Calculated properties

With rVV10, we obtain for HfZrTiSSe5 [#1] a conventional cell volume (Z = 1) of 219.5 Å³ and a volume per atom of 24.39 Å³.
Calculations on ordered CdS0.4Te0.6 [#44] with N12 yield a conventional cell volume (20 atoms) of 606.4 Å³ and a volume per atom of 30.32 Å³.
With r2SCAN+U, we obtain for ZnNiGe2O6 [#15] a conventional cell volume (Z = 4) of 438.4 Å³.
With HISS, we obtain for LuGaO3 [R-3c] a conventional cell volume (hexagonal axes, Z = 6) of 318.0 Å³.
With DFT (PBEsol), we obtain for BaIrGeO6 [P312] (remark: doubtful) a conventional cell volume (9 atoms) of 130.3 Å³ and a volume per atom of 14.47 Å³.
With DFT (PBE), we obtain for Si8GeCSn6 [#8] a conventional cell volume of 779.7 Å³ and a number of atoms in the cell of 32.
Calculations on K2SrZn2H8 [R-3m] with r2SCAN meta-GGA yield a conventional cell volume (hexagonal axes) of 542.9 Å³ and a number of atoms in the cell of 39.
Calculations on POBr3 [#39] with HSE06+D3 yield a conventional cell volume (Z = 4) of 664.9 Å³ and a volume per atom of 33.25 Å³.